Simulation summary

Formula	Space group	Functional	Result	experiment
syngenite (K2Ca(SO4)2·H2O)	-	r2SCAN meta-GGA	electronic part of the relative permittivity (εel) 2.34; ionic part of the relative permittivity 3.96; refractive index n 1.53; refractive index anisotropy (Δn) 0.017; sub-bandgap reflectance 0.044; electronic dipole polarizability 15.4 Å³ per formula unit	size of the birefringence = 0.017 (syngenite)
Pd6Sn2P	P-62m	r2SCAN meta-GGA	ε2^inter(3 eV) 11; ε2^inter(5 eV) 7.5	-
Sr3InO	P63/mmc	r²SCAN+rVV10	absorption cross section per unit volume of a small sphere in water from 400 to 700 nm 31 μm²/μm³; absorption cross section per unit volume of a small sphere in water from 700 to 1350 nm 7.1 μm²/μm³	-
monoclinic SbP2	C2/m, No. 12	r²SCAN+rVV10	avg. Im ε_inter for λ from 800 to 2500 nm 7.0	-